r2SCAN+U run on PbNpOsO₆ [P-31c] finished: average Pb Bader charge = 1.53 e, average Np Bader charge = 2.67 e, average Os Bader charge = 2.32 e, average O Bader charge = -1.09 e